Simulation summary

With r2SCAN+rVV10, we obtain for orthorhombic chloroaniline (space group Pnma, no. 62) a hole eff. mass (a direction) of 1.7 m₀, a m_h* (∥ c) of 1.7 m₀ and a m*_h,b of 23 m₀.